Calculated properties

Ti₂ON₂ (No. 1)
functional: r2SCAN meta-GGA
hole eff. mass (13° from [101]): 1.6 mₑ
hole eff. mass (17° from [110]): 2.5 mₑ
hole eff. mass (11° from [011]): 3.3 mₑ

BaWS₄ (No. 14)
functional: r2SCAN+rVV10 shifted to the HSE06 gap
real part of the refractive index for E ∥ b at 589 nm: 2.65
n at 589 nm along the indicatrix axis 5° from the crystallographic c axis: 2.73
n (λ = 589 nm, E nearly ⊥ bc): 2.86